DFT results

## monoclinic Zr6As2O (C2/m, monoclinic)
DFT (r2SCAN) results
elastic constant (C11): 199 GPa
elastic constant (C12): 107 GPa
elastic constant (C13): 97.4 GPa
elastic constant (C22): 211 GPa
elastic constant (C23): 116 GPa
elastic constant (C33): 222 GPa

## monoclinic Na2GeS3 (P2_1/c, monoclinic)
DFT (r2SCAN) results
elastic constant (C11): 34.9 GPa
elastic constant (C12): 8.7 GPa
elastic constant (C13): 13.5 GPa
elastic constant (C22): 41.9 GPa
elastic constant (C23): 13.2 GPa
elastic constant (C33): 46.7 GPa

## TaNbNiP (P21/m)
DFT (r2SCAN) results
elastic constant (C44): 162 GPa
elastic constant (C55): 123 GPa
elastic constant (C66): 132 GPa
elastic constant (C15): -8.6 GPa
elastic constant (C25): -7.4 GPa
elastic constant (C35): 32.4 GPa

## orthorhombic La4CBiSb (Cmcm, orthorhombic)
r2SCAN+rVV10 results
elastic constant (C44): 15.2 GPa
elastic constant (C55): 40.1 GPa
elastic constant (C66): 16.9 GPa

## triclinic Ba8Al10O41B12 (P-1, triclinic)
DFT (r2SCAN) results
elastic constant (C44): 30.8 GPa
elastic constant (C55): 29.2 GPa
elastic constant (C66): 53.9 GPa
elastic constant (C14): 4.6 GPa
elastic constant (C15): 11.0 GPa
elastic constant (C16): -6.9 GPa

## tetragonal Ta2La2SrN6 (I4/mmm, tetragonal)
DFT (r2SCAN) results
elastic constant (C11): 261 GPa
elastic constant (C12): 136 GPa
elastic constant (C13): 69.2 GPa
elastic constant (C33): 217 GPa
elastic constant (C44): 61.4 GPa
elastic constant (C66): 136 GPa

## CuMg2TeO6 (P1)
DFT (r2SCAN) results
elastic constant (C11): 280 GPa
elastic constant (C12): 119 GPa
elastic constant (C13): 96.3 GPa
elastic constant (C22): 232 GPa
elastic constant (C23): 83.6 GPa
elastic constant (C33): 251 GPa

## monoclinic Mn2NiSe4 (C2/m, monoclinic)
DFT (r2SCAN) results
elastic constant (C44): 26.9 GPa
elastic constant (C55): 32.1 GPa
elastic constant (C66): 29.6 GPa
elastic constant (C15): -6.5 GPa
elastic constant (C25): 0.7 GPa
elastic constant (C35): -0.9 GPa

## monoclinic Fe4Be3Si3O12Se (P2, monoclinic)
r2SCAN+U results
elastic constant (C11): 176 GPa
elastic constant (C12): 102 GPa
elastic constant (C13): 102 GPa
elastic constant (C22): 179 GPa
elastic constant (C23): 103 GPa
elastic constant (C33): 178 GPa

## HgSO4 (Pmn21)
DFT (r2SCAN) results
elastic constant (C44): 23.1 GPa
elastic constant (C55): 15.2 GPa
elastic constant (C66): 15.3 GPa

## tetragonal Zn3TiZr4 (P4/mmm, tetragonal)
DFT (r2SCAN) results
elastic constant (C11): 137 GPa
elastic constant (C12): 90.7 GPa
elastic constant (C13): 94.9 GPa
elastic constant (C33): 128 GPa
elastic constant (C44): 61.5 GPa
elastic constant (C66): 53.8 GPa

## tetragonal RhMg3Sc4 (P4/mmm, tetragonal)
DFT (r2SCAN) results
elastic constant (C11): 87.9 GPa
elastic constant (C12): 54.5 GPa
elastic constant (C13): 54.1 GPa
elastic constant (C33): 54.3 GPa
elastic constant (C44): 51.6 GPa
elastic constant (C66): 30.8 GPa

## tetragonal Ru5TaTi2B2 (P4/mbm, tetragonal)
DFT (r2SCAN) results
elastic constant (C11): 445 GPa
elastic constant (C12): 197 GPa
elastic constant (C13): 163 GPa
elastic constant (C33): 522 GPa
elastic constant (C44): 135 GPa
elastic constant (C66): 149 GPa

## triclinic Mn2Ti3VP6O24 (P1, triclinic)
r2SCAN+U results
elastic constant (C24): -5.4 GPa
elastic constant (C25): 0.0 GPa
elastic constant (C26): -16.8 GPa
elastic constant (C34): -7.0 GPa
elastic constant (C35): -10.2 GPa
elastic constant (C36): -6.7 GPa

## orthorhombic Sn3InLa4 (Pmm2, orthorhombic)
DFT (r2SCAN) results
elastic constant (C11): 94.3 GPa
elastic constant (C12): 48.1 GPa
elastic constant (C13): 25.8 GPa
elastic constant (C22): 84.3 GPa
elastic constant (C23): 35.0 GPa
elastic constant (C33): 113 GPa

## trigonal La3P2Te (P-3m1, trigonal)
r2SCAN+rVV10 results
elastic constant (C11): 125 GPa
elastic constant (C12): 38.3 GPa
elastic constant (C13): 52.3 GPa
elastic constant (C33): 111 GPa
elastic constant (C44): 56.4 GPa
elastic constant (C14): 20.6 GPa

## MnSc2SnO6 (R3)
r2SCAN+U results
elastic constant (C15): 1.1 GPa

## monoclinic BiSc6As2S3 (C2/m, monoclinic)
DFT (r2SCAN) results
elastic constant (C46): -10.2 GPa

## Sr3Au3In8 (C2/m)
DFT (r2SCAN) results
elastic constant (C11): 91.7 GPa
elastic constant (C12): 36.9 GPa
elastic constant (C13): 26.1 GPa
elastic constant (C22): 94.1 GPa
elastic constant (C23): 42.6 GPa
elastic constant (C33): 91.1 GPa

## monoclinic CrP2 (C2/m, monoclinic)
DFT (r2SCAN) results
elastic constant (C46): 25.3 GPa

## PtTl2 (I4/mcm)
DFT (r2SCAN) results
elastic constant (C11): 101 GPa
elastic constant (C12): 62.0 GPa
elastic constant (C13): 51.9 GPa
elastic constant (C33): 144 GPa
elastic constant (C44): 16.2 GPa
elastic constant (C66): 25.8 GPa

## Ti5In6 (Immm)
DFT (r2SCAN) results
elastic constant (C44): 55.7 GPa
elastic constant (C55): 41.2 GPa
elastic constant (C66): 58.6 GPa

## tetragonal Ga2AgCa3 (P4/mmm, tetragonal)
DFT (r2SCAN) results
elastic constant (C11): 64.6 GPa
elastic constant (C12): 29.2 GPa
elastic constant (C13): 31.4 GPa
elastic constant (C33): 61.9 GPa
elastic constant (C44): 34.5 GPa
elastic constant (C66): 38.1 GPa

## C10H15Br2Cl3O (P21)
r2SCAN+rVV10 results
elastic constant (C46): 1.3 GPa

## A15 GaNb3
DFT (r2SCAN) results
elastic constant (C11): 271 GPa
elastic constant (C12): 122 GPa
elastic constant (C44): 24.5 GPa

## Cr3Nb5Se20 (Pm)
r2SCAN+rVV10 results
elastic constant (C11): 58.4 GPa
elastic constant (C12): 25.2 GPa
elastic constant (C13): 16.7 GPa
elastic constant (C22): 131 GPa
elastic constant (C23): 15.7 GPa
elastic constant (C33): 93.4 GPa

## Sc6Bi2SbSe3 (C2/m)
DFT (r2SCAN) results
elastic constant (C44): 68.8 GPa
elastic constant (C55): 37.8 GPa
elastic constant (C66): 36.9 GPa
elastic constant (C15): 13.4 GPa
elastic constant (C25): -10.7 GPa
elastic constant (C35): -8.9 GPa

## monoclinic Al2AgMg2 (C2/m, monoclinic)
DFT (r2SCAN) results
elastic constant (C44): 13.2 GPa
elastic constant (C55): 31.5 GPa
elastic constant (C66): 45.5 GPa
elastic constant (C15): 34.2 GPa
elastic constant (C25): -16.3 GPa
elastic constant (C35): -2.1 GPa

## triclinic C12H20N2O6 (P-1, triclinic)
r2SCAN+rVV10 results
elastic constant (C24): 8.1 GPa
elastic constant (C25): 9.9 GPa
elastic constant (C26): 7.7 GPa
elastic constant (C34): 5.5 GPa
elastic constant (C35): -2.3 GPa
elastic constant (C36): 4.1 GPa

## orthorhombic AgSc2Si3 (Fmmm, orthorhombic)
DFT (r2SCAN) results
elastic constant (C11): 120 GPa
elastic constant (C12): 53.6 GPa
elastic constant (C13): 52.6 GPa
elastic constant (C22): 227 GPa
elastic constant (C23): 105 GPa
elastic constant (C33): 231 GPa

## hexagonal Au15Pd (P-6m2, hexagonal)
DFT (r2SCAN) results
elastic constant (C11): 197 GPa
elastic constant (C12): 152 GPa
elastic constant (C13): 125 GPa
elastic constant (C33): 193 GPa
elastic constant (C44): 18.4 GPa

## trigonal CrInBaF6 (P3m1, trigonal)
r2SCAN+U results
elastic constant (C11): 87.5 GPa
elastic constant (C12): 46.2 GPa
elastic constant (C13): 31.5 GPa
elastic constant (C33): 57.8 GPa
elastic constant (C44): 20.5 GPa
elastic constant (C14): -1.8 GPa